Simulation summary

tetragonal NbVCu<sub>2</sub>Si<sub>4</sub> [P4mm, no. 99] was studied in r²SCAN, where its permittivity at 633 nm (ε1) equals 17 and its permittivity at 633 nm (ε2) equals 30.
tetragonal Ti<sub>4</sub>WPd<sub>3</sub> [P4/mmm, no. 123] was studied in r²SCAN, where its permittivity at 633 nm (ε1) equals -2.8 and its permittivity at 633 nm (ε2) equals 19.
Within r²SCAN, La2AuAl2 [C2/m] is found to have a permittivity at 633 nm (ε1) of -1.1 and a permittivity at 633 nm (ε2) of 22.
Within r2SCAN+rVV10, monoclinic TiTaSe<sub>4</sub> [C2/m, no. 12] is found to have a permittivity at 633 nm (ε1) of 0.36 and a permittivity at 633 nm (ε2) of 6.9.
tetragonal Hf<sub>2</sub>FeSi<sub>2</sub> [P4/mbm, no. 127] was studied in r²SCAN, where its permittivity at 633 nm (ε1) equals 5.6 and its permittivity at 633 nm (ε2) equals 19.
tetragonal Pt<sub>3</sub>AuBe<sub>2</sub> [P4/mmm, no. 123] was studied in r²SCAN, where its permittivity at 633 nm (ε1) equals -9.7 and its permittivity at 633 nm (ε2) equals 20.
tetragonal Mg<sub>4</sub>Ag<sub>15</sub>Sn [P4/mmm, no. 123] was studied in r²SCAN, where its permittivity at 633 nm (ε1) equals -17 and its permittivity at 633 nm (ε2) equals 4.4.
cubic Ho<sub>4</sub>RhCd [F-43m, no. 216] was studied in r²SCAN, where its permittivity at 633 nm (ε1) equals 2.8 and its permittivity at 633 nm (ε2) equals 19.
Fe9Rh7 [Pm-3m] was studied in r²SCAN, where its permittivity at 633 nm (ε1) equals 8.3 and its permittivity at 633 nm (ε2) equals 26.
Within r²SCAN, Y10Ge3Bi3 [P-62m] is found to have a permittivity at 633 nm (ε1) of 6.0 and a permittivity at 633 nm (ε2) of 17.
Within r2SCAN+U, RaGdMn2O5 [P4/mmm] is found to have a permittivity at 633 nm (ε1) of 3.5 and a permittivity at 633 nm (ε2) of 0.25.
monoclinic Mg<sub>6</sub>In<sub>5</sub>Sb [P2/m, no. 10] was studied in r²SCAN, where its permittivity at 633 nm (ε1) equals -20 and its permittivity at 633 nm (ε2) equals 23.
hexagonal La<sub>2</sub>Mn<sub>3</sub>Cu<sub>9</sub>P<sub>7</sub> [P-6, no. 174] was studied in r²SCAN, where its permittivity at 633 nm (ε1) equals 13 and its permittivity at 633 nm (ε2) equals 22.
orthorhombic Sc<sub>2</sub>NbRh<sub>5</sub> [Pbam, no. 55] was studied in r²SCAN, where its permittivity at 633 nm (ε1) equals 1.4 and its permittivity at 633 nm (ε2) equals 25.
Within r²SCAN, monoclinic YCu<sub>11</sub>Si [C2/m, no. 12] is found to have a permittivity at 633 nm (ε1) of -11 and a permittivity at 633 nm (ε2) of 13.
TaSbSe4 [C2/m] was studied in r2SCAN+rVV10, where its permittivity at 633 nm (ε1) equals 2.9 and its permittivity at 633 nm (ε2) equals 8.3.